{"formula": "C2 Si1 Ta1", "sg": "P3m1", "xc": "PBEsol", "unit cell volume [Å³]": 48.77, "number of formula units Z": 1, "volume per atom [Å³]": 12.19}
{"formula": "Ir2 Na1 O6", "sg": "P-31m", "xc": "r2SCAN", "unit cell volume [Å³]": 116.7, "number of atoms in the cell": 9, "volume per atom [Å³]": 12.97}
{"formula": "Au1 Cu1 V2", "sg": "P4mm", "xc": "PBEsol", "unit cell volume (Z = 1) [Å³]": 54.60, "volume per atom [Å³]": 13.65}
{"formula": "Ag2 O2 Sr1", "sg": "I4_1/amd", "xc": "MACE-MPA-0 (machine-learned potential)", "unit cell volume [Å³]": 352.2, "number of atoms in the cell": 20}
{"formula": "Ca2 Cu1 Rh2", "sg": "Immm", "xc": "r2SCAN", "unit cell volume [Å³]": 198.1, "number of formula units Z": 2}
{"formula": "Be2NH", "sg": "R-3m", "xc": "PBE", "unit cell volume (hexagonal axes, 12 atoms) [Å³]": 84.96}
{"formula": "lithium zirconium nitride", "sg": "P-3m1", "xc": "PBE", "unit cell volume [Å³]": 51.15, "number of formula units Z": 1}
{"formula": "orthorhombic GeS", "sg": "Pnma", "xc": "r2SCAN+rVV10", "unit cell volume (8 atoms) [Å³]": 168.6}
{"formula": "Ga1 N2 P1 Zr4", "sg": "P-6m2", "xc": "r2SCAN", "unit cell volume [Å³]": 125.5, "number of formula units Z": 1, "volume per atom [Å³]": 15.69}
{"formula": "S1 Si1 Zn1", "sg": "P3m1", "xc": "rev-vdW-DF2", "unit cell volume (3 atoms) [Å³]": 50.01, "volume per atom [Å³]": 16.67}
{"formula": "C1 Si5 Sn6", "sg": "P3m1", "xc": "PBEsol", "unit cell volume (12 atoms) [Å³]": 298.7, "volume per atom [Å³]": 24.89}
{"formula": "MgV4GaC2", "sg": "P-6m2", "xc": "LDA", "unit cell volume [Å³]": 96.21, "number of atoms in the cell": 8, "volume per atom [Å³]": 12.03}
{"formula": "tricopper silicide", "sg": "P6_3/mmc", "xc": "PET-MAD-S 1.6 (machine-learned potential)", "unit cell volume [Å³]": 93.15, "number of atoms in the cell": 8}
{"formula": "As3 Ga4 P1", "sg": "P-43m", "xc": "vdW-DF2", "unit cell volume [Å³]": 203.4, "number of formula units Z": 1, "volume per atom [Å³]": 25.43}
{"formula": "Fe3 Ni4 Pt1", "sg": "I4/mmm", "xc": "MACE-MPA-0 (machine-learned potential)", "unit cell volume [Å³]": 192.0, "number of atoms in the cell": 16, "volume per atom [Å³]": 12.00}
{"formula": "Ga1 Ge2 Na5", "sg": "P2_1/m", "xc": "r2SCAN", "unit cell volume (16 atoms) [Å³]": 418.4}
{"formula": "As1 Ga6 P2 Sb3", "sg": "P31m", "xc": "PBE", "unit cell volume [Å³]": 309.2, "number of formula units Z": 1}
{"formula": "Al1 O5 W1", "sg": "P2_1/c", "xc": "r2SCAN+rVV10", "unit cell volume (56 atoms) [Å³]": 621.0}
{"formula": "CaSc2ZrO6", "sg": "R-3", "xc": "r2SCAN", "unit cell volume (hexagonal axes) [Å³]": 422.1, "number of formula units Z": 3, "volume per atom [Å³]": 14.07}
{"formula": "Ca4Co4BCSi2", "sg": "C2/m", "xc": "PET-OMat-S (machine-learned potential)", "unit cell volume (24 atoms) [Å³]": 423.5, "volume per atom [Å³]": 17.65}
{"formula": "Ba1 Ca3 O12 Ti4", "sg": "Im-3m", "xc": "r2SCAN", "unit cell volume [Å³]": 470.4, "number of formula units Z": 2}
{"formula": "Ti4PN2", "sg": "Cmcm", "xc": "r2SCAN", "unit cell volume [Å³]": 330.7, "number of formula units Z": 4, "volume per atom [Å³]": 11.81}
{"formula": "magnesium metavanadate", "sg": "C2/m", "xc": "HSEsol", "unit cell volume [Å³]": 229.7, "number of atoms in the cell": 18}
{"formula": "Br4 Li2 Mg1", "sg": "Cmmm", "xc": "PBEsol", "unit cell volume [Å³]": 321.4, "number of atoms in the cell": 14}
{"formula": "Ag1 Ge1 La1 Sr1", "sg": "F-43m", "xc": "WC", "unit cell volume (16 atoms) [Å³]": 424.1}
{"formula": "Ge4 Se3 Te1", "sg": "Pm", "xc": "rev-vdW-DF2", "unit cell volume (8 atoms) [Å³]": 197.8}
{"formula": "Mo3 Rh1", "sg": "Immm", "xc": "PBEsol", "unit cell volume [Å³]": 119.7, "number of formula units Z": 2, "volume per atom [Å³]": 14.97}
{"formula": "Fe2Co2Pd3", "sg": "R3m", "xc": "EAM (force field)", "unit cell volume (hexagonal axes) [Å³]": 273.4, "number of atoms in the cell": 21, "volume per atom [Å³]": 13.02}
{"formula": "Lu1 Ni1 Pt2", "sg": "P4/mmm", "xc": "MS2", "unit cell volume [Å³]": 61.33, "number of formula units Z": 1}
{"formula": "Co1 Fe1 Mn1", "sg": "P3m1", "xc": "PBEsol", "unit cell volume [Å³]": 30.17, "number of atoms in the cell": 3, "volume per atom [Å³]": 10.06}
{"formula": "La2OTe2", "sg": "Ibam", "xc": "r2SCAN", "unit cell volume [Å³]": 569.9, "number of formula units Z": 4, "volume per atom [Å³]": 28.49}
{"formula": "Ba1 O6 Sr1 Te1 Zn1", "sg": "Cm", "xc": "SevenNet-0 (machine-learned potential)", "unit cell volume [Å³]": 272.0, "number of atoms in the cell": 20}